C9H4OF4 (P1) was studied in r2SCAN+rVV10, where its electron effective mass m_e* at 5° to [111] equals 1.8 m_0, its electron effective mass m_e* at 12° to [1−10] equals 6.2 m_0 and its electron effective mass m_e* at 18° to [11−1] equals 13 m_0.

Within DFT-r2SCAN, Ag2EuS4Sn (I222) is found to have a m_e* along a of 0.22 m_0, an electron effective mass along b of 0.34 m_0 and an effective mass of electrons along the crystallographic c axis of 0.47 m_0.

Within DFT-r2SCAN, InO4Os (P2_1/c) is found to have an electron effective mass along [101] of 0.90 m_0, an electron effective mass along [10−1] of 1.9 m_0 and an electron effective mass along b of 2.4 m_0.

Within r2SCAN+rVV10, Br6Li2Np (P-31m) is found to have a m_n* parallel to the (001) plane of 15 m_0 and an effective mass of electrons along the crystallographic c axis of 19 m_0.

C8H14INO2Si (P2_1) was studied in r2SCAN+rVV10, where its electron effective mass at 4° from c* equals 13 m_0, its electron effective mass along b equals 20 m_0 and its m_e* (4° from [100]) equals 22 m_0.

Li6CrCl8 (I4/mmm) was studied in r2SCAN+U, where its m_n* parallel to the (001) plane equals 2.3 m_0 and its effective mass of electrons along the crystallographic c axis equals 30 m_0.

Within r2SCAN+rVV10, C20H28CoN4O12 (P-1) is found to have an effective electron mass along a direction 22° from [010] of 11 m_0 and an effective electron mass at 13° to the c direction of 45 m_0.

Within r2SCAN+rVV10, Ag2Br6InTl (R3) is found to have a m_n* parallel to the (001) plane of 0.82 m_0 and an effective mass of electrons along the crystallographic c axis of 2.0 m_0.

Within r2SCAN+rVV10, K2LiSe4U (P2/m) is found to have an electron effective mass along b of 3.5 m_0 and a m_e* (8° from [100]) of 16 m_0.

Within DFT-r2SCAN, β-stannous pyrophosphate (P-1) is found to have an electron effective mass m_e* at 17° to [110] of 0.79 m_0, a m_n* at 26° to the bc-plane normal of 0.94 m_0 and an effective electron mass at 6° to the c direction of 2.6 m_0.

Within DFT-r2SCAN, Cl2F4K2Pd (I4/mmm) is found to have a m_n* parallel to the (001) plane of 2.0 m_0 and an effective mass of electrons along the crystallographic c axis of 0.32 m_0.

Cl6Li2SrV (R3) was studied in r2SCAN+U, where its m_n* parallel to the (001) plane equals 11 m_0 and its effective mass of electrons along the crystallographic c axis equals 9.0 m_0.

Within r2SCAN+U, O6Si2V (C2/c) is found to have an effective electron mass at 8° to the c direction of 5.0 m_0, an electron effective mass along b of 6.5 m_0 and a m_n* at 8° to the bc-plane normal of 14 m_0.

CeCl5H (C2/c) was studied in r2SCAN+rVV10, where its electron effective mass m_e* at 2° to [101] equals 24 m_0.

Within DFT-r2SCAN, BO9Tb3W (P6_3) is found to have a m_n* parallel to the (001) plane of 4.0 m_0 and an effective mass of electrons along the crystallographic c axis of 1.7 m_0.

Within r2SCAN+U, Mg2NiO6Sb (P2_1/m) is found to have an electron effective mass along b of 0.71 m_0, an electron effective mass m_e* at 15° to [101] of 1.3 m_0 and an electron effective mass m_e* at 16° to [10−1] of 6.4 m_0.

Ba8Bi4O17 (I4mm) was studied in DFT-r2SCAN, where its m_n* parallel to the (001) plane equals 0.41 m_0.

Within DFT-r2SCAN, BaCaTc2O8 (P-3m1) is found to have a m_n* parallel to the (001) plane of 4.2 m_0.

HHgS (P2_1/c) was studied in r2SCAN+rVV10, where its electron effective mass m_e* at 3° to [10−1] equals 0.21 m_0, its electron effective mass along b equals 0.98 m_0 and its electron effective mass m_e* at 4° to [101] equals 6.2 m_0.

Within DFT-r2SCAN, CKO5Pu (P6_3/mmc) is found to have a m_n* parallel to the (001) plane of 6.7 m_0.

F6RbTc (R-3m) was studied in DFT-r2SCAN, where its m_n* parallel to the (001) plane equals 47 m_0.

Within r2SCAN+U+rVV10, F4N2V (P2/m) is found to have an electron effective mass along b of 19 m_0 and a m_e* along a of 48 m_0.

C4H7N7O4 (P-1) was studied in r2SCAN+rVV10, where its effective electron mass along a direction 11° from [010] equals 5.2 m_0, its m_n* at 6° to the bc-plane normal equals 6.0 m_0 and its effective electron mass at 7° to the c direction equals 24 m_0.

magnesium thiogallate (C2/c) was studied in DFT-r2SCAN, where its electron effective mass at 6° from c* equals 0.24 m_0, its m_e* (6° from [100]) equals 0.33 m_0 and its electron effective mass along b equals 0.37 m_0.

Within r2SCAN+rVV10, bismuth oxyiodate (Pca2_1) is found to have an effective mass of electrons along the crystallographic c axis of 0.33 m_0, a m_e* along a of 0.46 m_0 and an electron effective mass along b of 1.1 m_0.

Within DFT-r2SCAN, Ca2ZrO4 (Pbam) is found to have an effective mass of electrons along the crystallographic c axis of 0.61 m_0, a m_e* along a of 1.2 m_0 and an electron effective mass along b of 2.5 m_0.

In2O5Sn (Pnma) was studied in DFT-r2SCAN, where its effective mass of electrons along the crystallographic c axis equals 0.20 m_0, its electron effective mass along b equals 0.20 m_0 and its m_e* along a equals 0.21 m_0.

ClI2OTa (C2/m) was studied in r2SCAN+rVV10, where its electron effective mass at 4° from c* equals 2.1 m_0, its electron effective mass along b equals 4.6 m_0 and its m_e* (4° from [100]) equals 6.9 m_0.

Within DFT-r2SCAN, EuMoO4F (P21/c) is found to have a m_e* along a of 22 m_0.

BaAu2SiSe4 (I222) was studied in r2SCAN+rVV10, where its m_e* along a equals 0.21 m_0, its electron effective mass along b equals 0.27 m_0 and its effective mass of electrons along the crystallographic c axis equals 0.40 m_0.

La2MgNiO6 (C2/m) was studied in r2SCAN+U, where its electron effective mass along b equals 1.2 m_0, its m_n* at 7° to the bc-plane normal equals 1.3 m_0 and its effective electron mass at 7° to the c direction equals 1.4 m_0.

Cl8NaNpSn2 (P-1) was studied in r2SCAN+rVV10, where its electron effective mass m_e* at 22° to [110] equals 21 m_0.